Calculated properties

orthorhombic Li3AlP2 (Cmce) was studied in r2SCAN, where its enthalpy of formation equals -0.86 eV atom⁻¹.